Formula  Symmetry  Method  Remark  Result
orthorhombic LaPd6Pt6  Immm  DFT-r2SCAN  -  unit cell volume 437.8 Å³; number of formula units Z 2; volume per atom 16.84 Å³
rhombohedral LiMn2O4 (lithium manganese oxide)  R3m  DFT-PBE  -  unit cell volume (hexagonal axes) 418.3 Å³; number of formula units Z 6
orthorhombic TiTaGe2Si2  F222  SevenNet-l3i5 (machine-learned potential)  -  unit cell volume 371.5 Å³; number of atoms in the cell 24
orthorhombic RhPb2  Fddd  DFT-r2SCAN  -  unit cell volume 1084 Å³; number of atoms in the cell 48
rhombohedral InAlAsSb  R3m  PET-OMat-S (machine-learned potential)  -  unit cell volume (hexagonal axes) 358.0 Å³; number of formula units Z 3
tetragonal Ta5Ir4Pd  P4/mmm  DFT-r2SCAN  -  unit cell volume 159.5 Å³; number of atoms in the cell 10
orthorhombic AgIn2Au  Cmmm  PET-OMat-S (machine-learned potential)  -  unit cell volume 176.0 Å³; number of formula units Z 2
trigonal GaAlN2  P3m1  PET-OMat-S (machine-learned potential)  -  unit cell volume 44.74 Å³; number of formula units Z 1
hexagonal NiAuCo3In  P-6m2  DFT-PBEsol  -  unit cell volume 79.33 Å³; number of formula units Z 1
ErNi4B  P6/mmm  DFT-r2SCAN  -  unit cell volume 143.3 Å³; number of atoms in the cell 12
tetragonal Sc2NbZn  P4/mmm  r²SCAN+rVV10  -  unit cell volume 77.30 Å³; number of formula units Z 1
K4Pb2P2BrCl  Immm  SevenNet-l3i5 (machine-learned potential)  doubtful: it relaxed to a cell whose proportions differ from the given one's by over 8%  unit cell volume 713.1 Å³; number of formula units Z 2; volume per atom 35.65 Å³
Y2ScPd3  P-3m1  DFT-r2SCAN  -  unit cell volume 243.5 Å³; number of atoms in the cell 12
orthorhombic Sc3InBi2O4  Amm2  DFT-r2SCAN  -  unit cell volume 356.4 Å³; number of atoms in the cell 20
Au6InSn  P4/mmm  DFT-PBE  doubtful  unit cell volume (8 atoms) 154.2 Å³; volume per atom 19.28 Å³
zinc-blende gallium phosphide  F-43m  DFT-r2SCAN  -  unit cell volume (8 atoms) 164.4 Å³